Calculated properties

compound & symmetry & functional & result \\
\hline
TlTaS4 & C2/c & r2SCAN+rVV10 & nearest neighbours (S–S) 2.07 Å; nearest neighbours (Ta–S) 2.41 Å; nearest neighbours (Tl–S) 3.16 Å \\
Y3Zn4Si4 & Immm & r²SCAN & nearest neighbours (Si–Si) 2.32 Å; nearest neighbours (Zn–Si) 2.33 Å; nearest neighbours (Y–Zn) 3.06 Å; nearest neighbours (Y–Si) 3.09 Å \\
K2CeInBr8 & P2/m & r2SCAN+U & nearest neighbours (In–Br) 2.59 Å; nearest neighbours (Ce–Br) 2.85 Å; nearest neighbours (K–Br) 3.17 Å \\
BaAg4As3 & P4/mmm & r²SCAN & nearest neighbours (As–As) 2.48 Å; nearest neighbours (Ag–As) 2.72 Å; nearest neighbours (Ba–As) 3.47 Å \\
KCrP2Se3S4 & C2 & r2SCAN+rVV10 & nearest neighbours (P–S) 2.01 Å; nearest neighbours (P–Se) 2.19 Å; nearest neighbours (Cr–S) 2.43 Å; nearest neighbours (K–S) 3.36 Å \\
Rb2LiNbTe4 & Fddd & r2SCAN+rVV10 & nearest neighbours (Nb–Te) 2.62 Å; nearest neighbours (Li–Te) 2.72 Å; nearest neighbours (Rb–Te) 3.77 Å \\
magnesium gallium selenide & P-42m & r2SCAN+rVV10 & nearest neighbours (Ga–Se) 2.43 Å; nearest neighbours (Mg–Se) 2.55 Å \\
Y2SnS & R-3m & r²SCAN & nearest neighbours (Y–S) 2.88 Å; nearest neighbours (Y–Sn) 3.02 Å \\
Rh12Ir3Pt & P4/mmm & r²SCAN & nearest neighbours (Rh–Ir) 2.67 Å; nearest neighbours (Rh–Rh) 2.68 Å; nearest neighbours (Rh–Pt) 2.70 Å \\
zinc phosphate & P21/c & r²SCAN & nearest neighbours (P–O) 1.53 Å; nearest neighbours (Zn–O) 1.99 Å \\
LaRuC2 & Amm2 & r²SCAN & nearest neighbours (C–C) 1.38 Å; nearest neighbours (Ru–C) 2.02 Å; nearest neighbours (La–C) 2.85 Å \\
Fr2Ga2As2O & C2/m & r2SCAN+rVV10 & nearest neighbours (Ga–O) 1.87 Å; nearest neighbours (Ga–As) 2.52 Å; nearest neighbours (Fr–O) 3.29 Å \\
KLiSeF6 & P312 & r²SCAN & nearest neighbours (Se–F) 1.95 Å; nearest neighbours (Li–F) 2.03 Å; nearest neighbours (K–F) 2.66 Å \\
MnScInBr6 & P312 & r2SCAN+U+rVV10 & nearest neighbours (Sc–Br) 2.65 Å; nearest neighbours (Mn–Br) 2.69 Å; nearest neighbours (In–Br) 3.21 Å \\
vanadyl phosphate & C2/c & r²SCAN & nearest neighbours (P–O) 1.52 Å; nearest neighbours (V–O) 1.80 Å \\
CeCdV2O8 & I-4m2 & r²SCAN & nearest neighbours (V–O) 1.71 Å; nearest neighbours (Ce–O) 2.28 Å; nearest neighbours (Cd–O) 2.31 Å \\
Cs2Ce2Se5 & Cmce & r2SCAN+rVV10 & nearest neighbours (Ce–Se) 2.85 Å; nearest neighbours (Cs–Se) 3.57 Å \\
La2ZnMnO6 & P21/c & r2SCAN+U & nearest neighbours (Mn–O) 1.90 Å; nearest neighbours (Zn–O) 2.07 Å; nearest neighbours (La–O) 2.41 Å \\
La6Ir2AsSe3 & C2/m & r2SCAN+rVV10 & nearest neighbours (La–Ir) 2.86 Å; nearest neighbours (La–As) 3.02 Å; nearest neighbours (La–Se) 3.09 Å \\
BaIr2Si9 & C2/c & r²SCAN & nearest neighbours (Si–Si) 2.34 Å; nearest neighbours (Ir–Si) 2.41 Å; nearest neighbours (Ba–Si) 3.25 Å \\
Fr2Pb2Ge2O7 & P-3m1 & r²SCAN & nearest neighbours (Ge–O) 1.75 Å; nearest neighbours (Pb–O) 2.21 Å; nearest neighbours (Fr–O) 3.23 Å \\
SrCa2LaPt & P4/mmm & r²SCAN & nearest neighbours (La–Pt) 2.81 Å; nearest neighbours (Ca–Pt) 2.92 Å; nearest neighbours (Sr–Ca) 4.05 Å \\
La5Sb & Cmmm & r²SCAN & nearest neighbours (La–La) 3.52 Å; nearest neighbours (La–Sb) 3.52 Å \\
C13H5F5O2 & P21 & r2SCAN+rVV10 & nearest neighbours (C–H) 1.08 Å; nearest neighbours (C–O) 1.23 Å; nearest neighbours (C–F) 1.33 Å; nearest neighbours (C–C) 1.35 Å \\
C10H12O4 & P21 & r2SCAN+rVV10 & nearest neighbours (C–H) 1.09 Å; nearest neighbours (C–O) 1.20 Å; nearest neighbours (C–C) 1.50 Å \\
Y5Ru2O12 & C2/m & r²SCAN & nearest neighbours (Ru–O) 1.94 Å; nearest neighbours (Y–O) 2.21 Å \\
SrFe(PO4)2 & P-1 & r2SCAN+U & nearest neighbours (P–O) 1.51 Å; nearest neighbours (Fe–O) 1.89 Å; nearest neighbours (Sr–O) 2.55 Å \\
Ba2Zn3GaSn4 & P-4m2 & r²SCAN & nearest neighbours (Zn–Sn) 2.68 Å; nearest neighbours (Ga–Sn) 2.80 Å; nearest neighbours (Ba–Zn) 3.62 Å \\
BaAg2SiO4 & I222 & r²SCAN & nearest neighbours (Si–O) 1.65 Å; nearest neighbours (Ag–O) 2.26 Å; nearest neighbours (Ba–O) 2.85 Å \\
MgAg2ZnAl & P3m1 & r²SCAN & nearest neighbours (Ag–Al) 2.55 Å; nearest neighbours (Ag–Zn) 2.55 Å; nearest neighbours (Mg–Ag) 2.68 Å \\
La2Y3Si4 & P21/c & r²SCAN & nearest neighbours (Si–Si) 2.50 Å; nearest neighbours (Y–Si) 2.94 Å; nearest neighbours (La–Si) 3.15 Å \\
Sc2Ni9In & R-3m & r²SCAN & nearest neighbours (Ni–Ni) 2.36 Å; nearest neighbours (Sc–Ni) 2.70 Å; nearest neighbours (Ni–In) 2.75 Å \\